DFT results

DFT-r2SCAN predicts that Nb2TiSrN5 in C2/m, No. 12 has a unit cell volume of 474.1 Å³ and a number of atoms in the cell of 36.